crystal & symmetry & method & remark & result \\
\hline
LiMn$_{2}$C$_{2}$ & I4/mmm, tetragonal & DFT (r2SCAN) & - & volume of the unit cell 116.9 Å³; number of formula units Z 2; volume per atom 11.69 Å³ \\
Th$_{3}$Si$_{4}$I$_{2}$ & P-3m1, trigonal & r²SCAN+rVV10 & - & volume of the unit cell (9 atoms) 236.6 Å³ \\
Ti$_{2}$ZrS$_{2}$Se$_{4}$ & P3m1, trigonal & r²SCAN+D3(BJ) & - & volume of the unit cell 206.5 Å³; number of atoms in the cell 9; volume per atom 22.94 Å³ \\
rutile tantalum(IV) oxide & - & SevenNet-0 (machine-learned potential) & - & volume of the unit cell 71.85 Å³; number of formula units Z 2; volume per atom 11.98 Å³ \\
Ag$_{2}$HfSSe$_{2}$ & C2/m, monoclinic & MACE-MPA-0 (machine-learned potential) & - & volume of the unit cell 584.9 Å³; number of atoms in the cell 24; volume per atom 24.37 Å³ \\
γ-cuprous iodide & F-43m, cubic & revTPSS & - & volume of the unit cell 217.2 Å³; number of formula units Z 4; volume per atom 27.15 Å³ \\
WIr & P4/nmm, tetragonal & PET-OMAD-S (machine-learned potential) & - & volume of the unit cell (Z = 4) 119.3 Å³ \\
NiZnAs & F-43m, cubic & hybrid DFT (HSE06) & - & volume of the unit cell (12 atoms) 177.0 Å³ \\
YMoPb & P4/nmm & hybrid DFT (HSE06) & - & volume of the unit cell 137.5 Å³; number of formula units Z 2 \\
zinc-blende mercury oxide & - & MACE-MPA-0+D3(BJ) (machine-learned potential) & - & volume of the unit cell (8 atoms) 146.5 Å³ \\
rock-salt NaF & Fm-3m & PET-OMat-S+D3(BJ) (machine-learned potential) & - & volume of the unit cell 98.77 Å³; number of formula units Z 4 \\
BiSbSe$_{3}$ & R3m, rhombohedral & r²SCAN+D3(BJ) & - & volume of the unit cell (hexagonal axes, Z = 3) 419.8 Å³; volume per atom 27.98 Å³ \\
YHfNi & P4/nmm, tetragonal & hybrid DFT (HSE06) & - & volume of the unit cell 130.1 Å³; number of formula units Z 2 \\
TiSiO$_{4}$ (titanium orthosilicate) & Pnc2, orthorhombic & SevenNet-0+D3(BJ) (machine-learned potential) & - & volume of the unit cell 107.5 Å³; number of atoms in the cell 12 \\
Fe$_{2}$Ir$_{2}$Rh$_{2}$Pt$_{3}$ & Cm, monoclinic & DFT (PBEsol) & not the ground state & volume of the unit cell 247.3 Å³; number of formula units Z 2 \\
Cs$_{2}$CuBiF$_{6}$ & P4/mmm, tetragonal & DFT (PBEsol) & - & volume of the unit cell (10 atoms) 199.6 Å³ \\
Pb$_{2}$Hf$_{7}$O$_{16}$ & R-3, rhombohedral & DFT (PBEsol) & - & volume of the unit cell (hexagonal axes, Z = 3) 930.7 Å³ \\
Hf2Sn2Se3S5 & Cm & PBE+D3(BJ) & - & volume of the unit cell 562.8 Å³; number of formula units Z 2 \\
HfRuCoZn & F-43m & DFT (PBEsol) & - & volume of the unit cell 224.3 Å³; number of atoms in the cell 16 \\
RbSnBSe3 & Cm & r²SCAN+rVV10 & - & volume of the unit cell (Z = 2) 375.4 Å³ \\
BaCaGa & P4/nmm & DFT (r2SCAN) & - & volume of the unit cell (Z = 2) 219.1 Å³; volume per atom 36.51 Å³ \\
Ta3TiMo2Pt2 & I4mm & DFT-LDA & - & volume of the unit cell 252.6 Å³; number of atoms in the cell 16; volume per atom 15.79 Å³ \\
ZnAsP & C2, monoclinic & r²SCAN+rVV10 & - & volume of the unit cell (12 atoms) 235.7 Å³; volume per atom 19.64 Å³ \\
Lu$_{3}$Zn$_{2}$Ga & P4/mmm, tetragonal & PET-OMat-S (machine-learned potential) & - & volume of the unit cell 127.8 Å³; number of atoms in the cell 6; volume per atom 21.30 Å³ \\